Calculations on amorphous W59Cu29Al12 with r2SCAN (remark: a learned potential made the glass; some cells are partly ordered; this method failed its lab check) yield a total thermal conductivity at 100 K of 1.93 W/mK, a total thermal conductivity at 150 K of 2.72 W/mK, a total thermal conductivity at 200 K of 3.47 W/mK, a total thermal conductivity at 250 K of 4.20 W/mK, a total thermal conductivity at 400 K of 6.36 W/mK and a total thermal conductivity at 500 K of 7.81 W/mK.